When MoPtNi<sub>2</sub>(100) surface in #119 (7.3 Å thick film) is calculated with PBEsol+DMFT, the Sommerfeld coefficient is 9.604 mJ/(mol K²). We ran DFT (r2SCAN) on Sr<sub>2</sub>In<sub>5</sub>Al<sub>3</sub> in #115 and found that its E above hull is 46 meV per atom, its atomization energy per atom is 2.97 eV atom⁻¹, its Fermi-level density of states is 0.21 per eV per atom, its Sommerfeld parameter γ from the bare DOS at E<sub>F</sub> is 4.9 mJ/(mol K²) and its crystal density is 5.23 g/cm³. We ran DFT (r2SCAN) on MgAl<sub>2</sub>Si<sub>2</sub> in #164 and found that its E above hull is 38 meV per atom, its atomization energy per atom is 3.67 eV atom⁻¹, its Fermi-level density of states is 0.13 per eV per atom, its Sommerfeld parameter γ from the bare DOS at E<sub>F</sub> is 1.50 mJ/(mol K²) and its crystal density is 2.34 g/cm³. When Mg4Ni5Sb4 in R3m is calculated with DFT (r2SCAN), the E above hull is 30 meV per atom, the atomization energy per atom is 3.47 eV atom⁻¹, the Fermi-level density of states is 0.45 per eV per atom, the Sommerfeld parameter γ from the bare DOS at E<sub>F</sub> is 13.8 mJ/(mol K²), the crystal density is 6.57 g/cm³ and the DFT+SOC formation energy is -0.372 eV atom⁻¹. We ran DFT (r2SCAN) on Ba<sub>6</sub>Ca<sub>7</sub> in #166 and found that its atomization energy per atom is 2.07 eV atom⁻¹, its Fermi-level density of states is 0.70 per eV per atom, its Sommerfeld parameter γ from the bare DOS at E<sub>F</sub> is 21.4 mJ/(mol K²) and its crystal density is 2.53 g/cm³. When Zr<sub>6</sub>Co<sub>2</sub>N in #14 is calculated with DFT (r2SCAN), the E above hull is 39 meV per atom, the atomization energy per atom is 5.94 eV atom⁻¹, the Fermi-level density of states is 0.75 per eV per atom, the Sommerfeld parameter γ from the bare DOS at E<sub>F</sub> is 15.84 mJ/(mol K²) and the crystal density is 6.94 g/cm³. We ran r²SCAN+rVV10 on KBeMnTe<sub>3</sub> in #63 and found that its E above hull is 61 meV per atom, its atomization energy per atom is 3.29 eV atom⁻¹, its Fermi-level density of states is 0.44 per eV per atom, its Sommerfeld parameter γ from the bare DOS at E<sub>F</sub> is 6.24 mJ/(mol K²), its crystal density is 4.81 g/cm³ and its DFT+SOC formation energy is -0.651 eV atom⁻¹. We ran DFT (r2SCAN) on Mg<sub>6</sub>Pd<sub>10</sub>Ag in #162 and found that its E above hull is 81 meV per atom, its atomization energy per atom is 3.70 eV atom⁻¹, its Fermi-level density of states is 0.26 per eV per atom, its Sommerfeld parameter γ from the bare DOS at E<sub>F</sub> is 10.4 mJ/(mol K²) and its crystal density is 8.12 g/cm³. We ran r²SCAN, harmonic on La5Al12 in I-4m2 and found that its ratio of the frequencies just above and just below the lowest phonon gap in r2SCAN (1 for a gapless spectrum) is 1, its zero-point energy (ZPE) calculated with r2SCAN is 35.8 meV per atom and its vibrational contribution to the entropy at 298 K using the r²SCAN functional is 536 J/(mol K). When Ti<sub>2</sub>InC MAX phase (element: In) is calculated with r²SCAN, harmonic, the ratio of the frequencies just above and just below the lowest phonon gap in r2SCAN (1 for a gapless spectrum) is 1.05, the zero-point energy (ZPE) calculated with r2SCAN is 58.2 meV per atom, the vibrational contribution to the entropy at 298 K using the r²SCAN functional is 89.6 J/(mol K), the r2SCAN In-projected mean phonon frequency ⟨ω⟩ is 116 1/cm, the mean force constant of In (r2SCAN) is 98 N/m and the 1D u<sub>rms</sub>(In) at 0 K (r2SCAN) is 0.0371 Å. When W<sub>2</sub>IrPt in #65 is calculated with DFT (r2SCAN), the lowest optical phonon frequency at Γ (imaginary shown as negative) is 79.11 1/cm, the directionally averaged linear coefficient of thermal expansion (CTE) at 300 K is 6.839 ppm/K, the Grüneisen constant γ at 300 K is 2.615, the constant-pressure heat capacity (Cp) at 300 K is 99.16 J/(mol K) and the 298.15 K entropy is 149.32 J/(mol K). When Rb<sub>3</sub>ZrF<sub>8</sub> in #121 is calculated with DFT (r2SCAN), the E above hull is 50 meV per atom, the atomization energy per atom is 4.47 eV atom⁻¹, the Fermi-level density of states is 0.83 per eV per atom, the Sommerfeld parameter γ from the bare DOS at E<sub>F</sub> is 23.6 mJ/(mol K²) and the crystal density is 3.87 g/cm³. When Ba<sub>2</sub>Ag<sub>6</sub>AuZn in #12 is calculated with DFT (r2SCAN), the E above hull is 92 meV per atom, the atomization energy per atom is 2.82 eV atom⁻¹, the Fermi-level density of states is 0.46 per eV per atom, the Sommerfeld parameter γ from the bare DOS at E<sub>F</sub> is 10.8 mJ/(mol K²), the crystal density is 7.77 g/cm³ and the DFT+SOC formation energy is -0.200 eV atom⁻¹. We ran DFT (r2SCAN) on Pd3AuB in Amm2 and found that its E above hull is 59 meV per atom, its atomization energy per atom is 4.55 eV atom⁻¹, its Fermi-level density of states is 0.33 per eV per atom, its Sommerfeld parameter γ from the bare DOS at E<sub>F</sub> is 3.90 mJ/(mol K²), its crystal density is 12.34 g/cm³ and its DFT+SOC formation energy is -0.166 eV atom⁻¹. When BaScIn<sub>2</sub> in #123 is calculated with DFT (r2SCAN), the E above hull is 62 meV per atom, the atomization energy per atom is 3.22 eV atom⁻¹, the Fermi-level density of states is 0.74 per eV per atom, the Sommerfeld parameter γ from the bare DOS at E<sub>F</sub> is 6.96 mJ/(mol K²) and the crystal density is 5.83 g/cm³. When Y<sub>2</sub>Rh<sub>2</sub>In<sub>3</sub> in #12 is calculated with DFT (r2SCAN), the E above hull is 24 meV per atom, the atomization energy per atom is 4.51 eV atom⁻¹, the Fermi-level density of states is 0.47 per eV per atom, the Sommerfeld parameter γ from the bare DOS at E<sub>F</sub> is 7.70 mJ/(mol K²) and the crystal density is 8.01 g/cm³. We ran r²SCAN+rVV10, harmonic, at constant volume on Bi<sub>3</sub>Se<sub>4</sub> in #166 and found that its harmonic vibrational heat capacity at 298 K calculated with r2SCAN is 171.5 J/(mol K). When Sr<sub>2</sub>AgSi in #160 is calculated with r²SCAN+rVV10, the E above hull is 92 meV per atom, the atomization energy per atom is 3.30 eV atom⁻¹, the Fermi-level density of states is 0.41 per eV per atom, the Sommerfeld parameter γ from the bare DOS at E<sub>F</sub> is 3.88 mJ/(mol K²) and the crystal density is 3.76 g/cm³. We ran DFT (r2SCAN) on Pt<sub>3</sub>Cu<sub>4</sub> in #44 and found that its E above hull is 66 meV per atom, its atomization energy per atom is 4.77 eV atom⁻¹, its Fermi-level density of states is 0.58 per eV per atom, its Sommerfeld parameter γ from the bare DOS at E<sub>F</sub> is 9.52 mJ/(mol K²), its crystal density is 14.99 g/cm³ and its DFT+SOC formation energy is -0.102 eV atom⁻¹. We ran DFT (r2SCAN) on Ce<sub>5</sub>ThP<sub>6</sub> in #12 and found that its E above hull is 0.0 meV per atom, its atomization energy per atom is 5.62 eV atom⁻¹, its Fermi-level density of states is 0.64 per eV per atom, its Sommerfeld parameter γ from the bare DOS at E<sub>F</sub> is 18.1 mJ/(mol K²), its crystal density is 5.95 g/cm³ and its DFT+SOC formation energy is -1.779 eV atom⁻¹. When FeCoSi in P63/mmc is calculated with PBEsol+DMFT, the Sommerfeld coefficient is 72.81 mJ/(mol K²). When CsPr(CO3)2 in P-1 is calculated with DFT (r2SCAN), the lattice vibrational entropy at 50 K is 29 J/(mol K), the lattice vibrational entropy at 100 K is 79 J/(mol K), the lattice vibrational entropy at 200 K is 161 J/(mol K), the lattice vibrational entropy at 298 K is 222 J/(mol K), the lattice vibrational entropy at 600 K is 352 J/(mol K) and the lattice vibrational entropy at 1000 K is 465 J/(mol K). When Hf<sub>3</sub>CuGa<sub>3</sub> in #12 is calculated with DFT (r2SCAN), the E above hull is 22 meV per atom, the atomization energy per atom is 5.02 eV atom⁻¹, the Fermi-level density of states is 0.62 per eV per atom, the Sommerfeld parameter γ from the bare DOS at E<sub>F</sub> is 10.29 mJ/(mol K²), the crystal density is 11.03 g/cm³ and the DFT+SOC formation energy is -0.523 eV atom⁻¹. We ran DFT (r2SCAN) on Cs<sub>3</sub>KAu<sub>3</sub> in #12 and found that its E above hull is 46 meV per atom, its atomization energy per atom is 2.16 eV atom⁻¹, its Fermi-level density of states is 0.28 per eV per atom, its Sommerfeld parameter γ from the bare DOS at E<sub>F</sub> is 4.62 mJ/(mol K²), its crystal density is 5.25 g/cm³ and its DFT+SOC formation energy is -0.237 eV atom⁻¹. We ran DFT (r2SCAN) on NaNiIO<sub>6</sub> in #149 and found that its molar heat capacity at constant volume at 50 K is 19.8 J/(mol K), its molar heat capacity at constant volume at 100 K is 56.7 J/(mol K), its molar heat capacity at constant volume at 200 K is 119.7 J/(mol K), its molar heat capacity at constant volume at 298 K is 159.3 J/(mol K), its molar heat capacity at constant volume at 600 K is 203.4 J/(mol K) and its molar heat capacity at constant volume at 1000 K is 216.9 J/(mol K). We ran DFT (r2SCAN) on MgPt<sub>2</sub>In<sub>3</sub> in #26 and found that its E above hull is 78 meV per atom, its atomization energy per atom is 3.95 eV atom⁻¹, its Fermi-level density of states is 0.25 per eV per atom, its Sommerfeld parameter γ from the bare DOS at E<sub>F</sub> is 3.54 mJ/(mol K²), its crystal density is 10.55 g/cm³ and its DFT+SOC formation energy is -0.551 eV atom⁻¹. When WMo<sub>9</sub> in #123 is calculated with DFT (r2SCAN), the E above hull is 1 meV per atom, the atomization energy per atom is 5.86 eV atom⁻¹, the Fermi-level density of states is 0.54 per eV per atom, the Sommerfeld parameter γ from the bare DOS at E<sub>F</sub> is 12.8 mJ/(mol K²), the crystal density is 11.1 g/cm³ and the DFT+SOC formation energy is 0.002 eV atom⁻¹. When Ag<sub>2</sub>PdF<sub>5</sub> in #15 is calculated with DFT (r2SCAN), the molar heat capacity at constant volume at 50 K is 60.8 J/(mol K), the molar heat capacity at constant volume at 100 K is 112.0 J/(mol K), the molar heat capacity at constant volume at 200 K is 159.2 J/(mol K), the molar heat capacity at constant volume at 298 K is 177.6 J/(mol K), the molar heat capacity at constant volume at 600 K is 193.6 J/(mol K) and the molar heat capacity at constant volume at 1000 K is 197.6 J/(mol K). When B2 CoGa in Pm-3m is calculated with DFT (r2SCAN), the E above hull is 0.0 meV per atom, the atomization energy per atom is 3.97 eV atom⁻¹, the Fermi-level density of states is 0.31 per eV per atom, the Sommerfeld parameter γ from the bare DOS at E<sub>F</sub> is 1.48 mJ/(mol K²) and the crystal density is 9.17 g/cm³. When Ta<sub>3</sub>NbW in #12 is calculated with DFT (r2SCAN), the E above hull is 16 meV per atom, the atomization energy per atom is 7.69 eV atom⁻¹, the Fermi-level density of states is 1.07 per eV per atom, the Sommerfeld parameter γ from the bare DOS at E<sub>F</sub> is 12.55 mJ/(mol K²), the crystal density is 15.55 g/cm³ and the DFT+SOC formation energy is -0.035 eV atom⁻¹. When LaRu<sub>2</sub>Si<sub>2</sub>N in #139 is calculated with PBEsol+DMFT, the Sommerfeld coefficient is 3.858 mJ/(mol K²). When CrMoB3 in Amm2 (1 + 1 superlattice) is calculated with PBEsol+DMFT, the Sommerfeld coefficient is 13.660 mJ/(mol K²).